Task: estimate the r²SCAN result for HfAsS (Immm).
Answer: unscreened plasma energy of the conduction electrons 1.96 eV, lowest unscreened intraband plasma energy over electric-field directions 0.86 eV, lowest-energy plasmon 21.05 eV, solar absorptivity of the opaque material 57 %, luminous transmittance T_lum for a 10 nm thin film 30 % and spectral width of the indefinite-permittivity range 0.24 eV

Task: estimate the r²SCAN result for Sc4Mg5Pd2 (P2/m).
Answer: unscreened plasma energy of the conduction electrons 3.22 eV, lowest unscreened intraband plasma energy over electric-field directions 2.91 eV, lowest-energy plasmon 11.52 eV, quasi-static Q_LSPR (−ε1/ε2) at 633 nm 0.55, solar absorptivity of the opaque material 35 % and luminous transmittance T_lum for a 10 nm thin film 35 %